DFT results

- LaNi2SbN (space group #63): GGA-PBEsol cell volume V (20 atoms) 317.4 Å³